First-principles data

## Ru3SnGeS2 (R-3m)
DFT (r2SCAN) results
remark: the magnetic order is undecided
total magnetic moment: 0.00 μB/formula unit

## Y₃Pa₃Ge₂Si₉ (Imm2)
DFT (r2SCAN) results
net moment: 0.00 μB/formula unit

## Cs₂AgGdBr₆ (Fm3̄m)
DFT (r2SCAN) results
remark: the magnetic order is undecided
net moment per formula unit: 7.0 μB

## HgBeSiO₄ (I4̄)
DFT (r2SCAN) results
net moment per formula unit: 0.00 μB

## Co₈Fe₄SiGe₃ (Pm3̄m)
DFT (r2SCAN) results
magnetic moment: 23.77 μB/formula unit

## KTa(BO₃)₂ (R3̄)
r2SCAN+rVV10 results
net moment: 0.00 μB/formula unit

## Ga₂OF₄ (Cc)
DFT-PBEsol results
magnetic moment: 0.00 μB/formula unit

## MnCuCd2 (P4/mmm)
DFT (LDA) results
remark: another spin order may be lower
total magnetic moment per formula unit: 3.85 μB

## RhCo₇ (Fm3̄m)
DFT (r2SCAN) results
total spin moment: 14.19 μB per formula unit

## NbSbO₅ (Cc)
DFT (r2SCAN) results
net magnetic moment: 0.00 μB per formula unit

## CoPd₂Ni (Cmmm)
DFT-PBEsol results
remark: another spin order may be lower
total magnetic moment: 3.28 μB per formula unit

## HoBeSi (I4₁md)
DFT (r2SCAN) results
remark: 4f moments left out
magnetic moment: 0.00 μB/formula unit

## ZnAl₂ (Pnma)
DFT (r2SCAN) results
magnetic moment per formula unit: 0.00 μB

## FeCuPt₃Pd₄ (Fmm2)
DFT-PBEsol results
remark: another spin order may be lower
total magnetic moment per formula unit: 4.63 μB

## CoZn (Fd3̄m)
DFT (r2SCAN) results
total spin moment: 0.00 μB per formula unit

## Ti₂AlGaO₆ (R3)
RPBE results
remark: another spin order may be lower
net moment: 2.0 μB/formula unit

## MgNi₅O₈ (F4̄3m)
DFT (r2SCAN) results
remark: another spin order may be lower
net magnetic moment: 2.00 μB per formula unit

## NaMnZr₂F₁₁ (C2/m)
PBE+U results
remark: other calculations of this phase find no net moment
magnetic moment per formula unit: 5.00 μB

## EuIrZn₂ (Cmcm)
DFT (r2SCAN) results
net moment: 0.00 μB per formula unit

## CrFe₂AuN (P4/mmm)
PBEsol+SOC results
remark: another spin order may be lower
total spin moment: 6.04 μB per formula unit

## Cu₃Mn₃Te₈ (R3̄m)
r2SCAN+rVV10 results
net magnetic moment: 10.11 μB per formula unit

## Ce3Ga2 (P42/mnm)
DFT-PBE results
magnetic moment: 2.35 μB per formula unit

## BaBe₂As₂ (I4/mmm)
r2SCAN+rVV10 results
magnetic moment: 0.00 μB/formula unit

## PtIr₂O₆ (Pnnm)
DFT (r2SCAN) results
total magnetic moment per formula unit: 0.00 μB